Calculated properties

| Crystal | Space group | System | Method | Result |
|---|---|---|---|---|
| C4H4O4N2 | P21/c | - | r²SCAN+rVV10 | vibrational entropy (50 K) 29 J/(mol K); vibrational entropy (100 K) 73 J/(mol K); vibrational entropy (200 K) 140 J/(mol K); vibrational entropy (298 K) 193 J/(mol K); vibrational entropy (600 K) 329 J/(mol K); vibrational entropy (1000 K) 462 J/(mol K) |
| Ti5NbAl6 | Immm, no. 71 | - | r2SCAN | energy above hull 0.0 meV/atom; cohesive energy 4.73 eV/atom; states at Fermi level 0.57 per eV per atom; unenhanced Sommerfeld coefficient 16.1 mJ/(mol K²); density 4.23 g/cm³ |
| (001)-oriented TaNb2O6 surface | P42/mnm, no. 136 | 4.4 Å slab | PBEsol+DMFT | electronic heat capacity coefficient γ 17.901 mJ/(mol K²) |
| La5CoSb2 | Pbam | - | r²SCAN+rVV10 | energy above hull 0.0 meV/atom; cohesive energy 4.80 eV/atom; states at Fermi level 0.73 per eV per atom; unenhanced Sommerfeld coefficient 13.68 mJ/(mol K²); density 6.78 g/cm³; formation energy with spin-orbit coupling -0.839 eV/atom |